Simulation summary

TiNiGa in #189
functional: PBEsol
remark: without LO-TO splitting
highest zone-center phonon frequency: 273 cm-1

GaAl₂P₂As in #119
functional: PBEsol+D3(BJ)
remark: without LO-TO splitting
highest zone-center phonon frequency: 449 cm-1